First-principles data

PmBiO2Br2 (P4mm, tetragonal) by r2SCAN+rVV10 shifted to the HSE06 gap (remark: 4f levels left out) -> onset of direct absorption at 1 per μm 3.69 eV, theoretical onset above band gap 0.51 eV, onset of direct absorption at 10 per μm 4.65 eV, direct absorption at 589 nm 0.00 per μm, efficiency of an ideal solar cell 0.5 μm thick by direct absorption 0.6 %
ordered Ga1.5Al0.5O3 (R-3, rhombohedral) by r2SCAN meta-GGA -> electrons per atom (filled shells, Ga 4s) 0.5, band centre from the valence band top (filled shells, Ga 4s) -5.57 eV, electrons per atom (filled shells, Ga 4p) 0.7, band centre from the valence band top (filled shells, Ga 4p) -3.49 eV, electrons per atom (filled shells, Al 3p) 0.6, band centre from the valence band top (filled shells, Al 3p) -3.40 eV
Hf3Zr3GaBi2 (P-62m) by r2SCAN meta-GGA -> absorption of a small sphere in water (400 to 700 nm) 14 μm²/μm³, absorption of a small sphere in water (700 to 1350 nm) 4.0 μm²/μm³
NaAuSn (Pnma, orthorhombic) by r2SCAN meta-GGA -> states at Fermi level with spin-orbit coupling 0.24 per eV per atom
I4/mmm In(101) on P21/c Bi2O3(010) by r2SCAN+rVV10 (remark: this method failed a lab check: work of separation) -> work of separation 0.58 J/m²
half-Heusler ZrRhSb by r2SCAN meta-GGA -> strongest infrared line 207 cm-1, strongest infrared line's intensity 948 km/mol, total infrared intensity 1024 km/mol, highest polar longitudinal frequency 246 cm-1
BaCaN4 (C2) by SevenNet-l3i5 (machine-learned potential) -> highest zone-centre vibration of the computed cell 1657 cm⁻¹
Ba2IrAgZn6 (Fm-3m, cubic) by r2SCAN meta-GGA -> field gradient Vzz (Ba) 0.00 ×10²¹ V/m², field gradient Vzz (Ir) 0.00 ×10²¹ V/m², field gradient Vzz (Ag) 0.00 ×10²¹ V/m², field gradient Vzz (Zn) -13.0 ×10²¹ V/m², field gradient's asymmetry (Zn) 0.00, quadrupole coupling size (Zn) 38.4 MHz
orthorhombic perovskite CaZrO3, electron trapped by its own lattice distortion by r2SCAN meta-GGA -> trapping energy 0.05 eV, level below conduction band 0.74 eV, distortion energy 0.69 eV
Ti3Co4Cu (R-3m, rhombohedral) by r2SCAN meta-GGA -> elastic constant (C11) 285 GPa, elastic constant (C12) 114 GPa, elastic constant (C13) 105 GPa, elastic constant (C33) 283 GPa, elastic constant (C44) 74.0 GPa, elastic constant (C14) -16.8 GPa
Mg3PdAl3SnGe (P-6) by r2SCAN meta-GGA -> density of states within about 0.4 eV of the Fermi level 0.210 states/eV per atom, energy of mixing from Mg3PdAl3Ge2 and Mg3PdAl3Sn2 in the P-62m structure 9.339 meV/atom
ordered Sn0.2Ge0.8Te (Immm, orthorhombic), 119Sn Mössbauer resonance by r2SCAN+rVV10 -> isomer shift against CaSnO3 or SnO2 (Sn) 3.35 mm/s, quadrupole splitting (Sn) 0.34 mm/s, field gradient Vzz (Sn) -4.11 ×10²¹ V/m²
4H-SiC, K_i by r2SCAN with HSE06 band edges (remark: further charges may be stable) -> emission peak if radiative (hole capture at charge 0) 1.53 eV
Hf3O3N2 (Cm), interstitial N by r2SCAN with HSE06 band edges -> zero phonon line (electron capture at charge 0) 2.60 eV, relaxation energy (electron capture at charge 0) 1.08 eV, mean phonon energy (electron capture at charge 0) 76 meV, lower bound on the Huang Rhys factor (electron capture at charge 0) 14.2, classical barrier to nonradiative capture (electron capture at charge 0) 0.54 eV, emission peak if radiative (electron capture at charge 0) 1.53 eV
TaNi4Pb (F-43m, cubic) by r2SCAN meta-GGA -> largest atomic moment 0.33 μB, magnetisation 0.17 T, size of the spin polarisation at Fermi level 36 %, lead of parallel spins over the best other order 18 meV per magnetic atom
K6MgBr2Cl6 (Fm-3m, cubic) by r2SCAN meta-GGA -> density 2.10 g/cm³, energy above competing phases 30 meV/atom, cohesive energy 3.28 eV/atom